PBEsol+DMFT run on V₂Mn₃Al in P4/mmm finished: calculated VBM–CBM gap = 0.0 eV